{"formula": "NiO2H", "sg": "Cm", "xc": "r²SCAN+U", "unit cell volume (Z = 2) [Å³]": 65.68}
{"formula": "lead germanide (PbGe7)", "sg": "P3m1", "xc": "DFT (PBEsol)", "unit cell volume (8 atoms) [Å³]": 199.3}
{"formula": "Sc-Ag-Ga compound ScAgGa", "sg": "Imm2", "xc": "r²SCAN+SOC", "unit cell volume (12 atoms) [Å³]": 221.7}
{"formula": "YCaPTe", "sg": "R3m", "xc": "DFT (LDA)", "unit cell volume (hexagonal axes, 12 atoms) [Å³]": 307.0}
{"formula": "Al2CO", "sg": "R-3m", "xc": "DFT (PBEsol)", "unit cell volume (hexagonal axes) [Å³]": 238.9, "number of formula units Z": 6}
{"formula": "La-Zn-In compound LaZnIn2", "sg": "C2/m", "xc": "DFT (PBEsol)", "unit cell volume (8 atoms) [Å³]": 194.7}
{"formula": "Ga2Te4Se", "sg": "C2/m", "xc": "r²SCAN+D3(BJ)", "unit cell volume [Å³]": 428.6, "number of atoms in the cell": 14}
{"formula": "francium nickel chloride (Fr7Ni2Cl11)", "sg": "C2/m", "xc": "r²SCAN+U", "unit cell volume (40 atoms) [Å³]": 1485, "volume per atom [Å³]": 37.12}
{"formula": "BiSbSe3", "sg": "R3m", "xc": "PBE+D3(BJ)", "unit cell volume (hexagonal axes, Z = 3) [Å³]": 407.8}
{"formula": "TlInO2", "sg": "R32", "xc": "r²SCAN+rVV10", "unit cell volume (hexagonal axes) [Å³]": 442.1, "number of atoms in the cell": 24}
{"formula": "Ge4Ir2S5", "sg": "Cmc21", "xc": "DFT (r2SCAN)", "unit cell volume (44 atoms) [Å³]": 803.0}
{"formula": "Sr-Ca-Ga compound SrCa2Ga", "sg": "P4mm", "xc": "DFT (r2SCAN)", "unit cell volume [Å³]": 143.6, "number of atoms in the cell": 4}
{"formula": "PtAgPS2", "sg": "P21/c", "xc": "hybrid DFT (HSE06)", "unit cell volume [Å³]": 419.0, "number of atoms in the cell": 20, "volume per atom [Å³]": 20.95}
{"formula": "Ta-W-Co compound Ta6W5Co", "sg": "Immm", "xc": "DFT (PBEsol)", "unit cell volume (24 atoms) [Å³]": 387.0}
{"formula": "nickel platinum oxide (NiPtO3)", "sg": "P-1", "xc": "r²SCAN+U", "unit cell volume (50 atoms) [Å³]": 511.5}
{"formula": "gamma′-GaSe", "xc": "rev-vdW-DF2", "unit cell volume (hexagonal axes) [Å³]": 300.0, "number of formula units Z": 6}
{"formula": "Mg8Zn2S8TeSe", "sg": "Cm", "xc": "MACE-MPA-0 (machine-learned potential)", "unit cell volume (40 atoms) [Å³]": 957.4}
{"formula": "lanthanum ruthenium silicide (LaRuSi)", "sg": "P4/nmm", "xc": "PET-OMat-S (machine-learned potential)", "unit cell volume (Z = 2) [Å³]": 130.4}
{"formula": "Ba2Sr3Mn5O15", "sg": "P4/mmm", "xc": "r²SCAN+U", "unit cell volume [Å³]": 283.8, "number of formula units Z": 1}
{"formula": "La-Y compound La2Y", "sg": "Cmcm", "xc": "DFT (r2SCAN)", "unit cell volume (24 atoms) [Å³]": 863.3, "volume per atom [Å³]": 35.97}
{"formula": "scandium indium nitride (Sc4InN5)", "sg": "Immm", "xc": "DFT (r2SCAN)", "unit cell volume (20 atoms) [Å³]": 234.4}
{"formula": "CuTe2", "sg": "Pnnm", "xc": "r²SCAN+rVV10", "unit cell volume (6 atoms) [Å³]": 147.4, "volume per atom [Å³]": 24.56}
{"formula": "TiCoGe2", "sg": "Pmn21", "xc": "AM05", "unit cell volume [Å³]": 111.2, "number of formula units Z": 2, "volume per atom [Å³]": 13.90}
{"formula": "orthorhombic CaCl2", "sg": "Pnnm", "xc": "PW91", "unit cell volume [Å³]": 173.5, "number of atoms in the cell": 6, "volume per atom [Å³]": 28.92}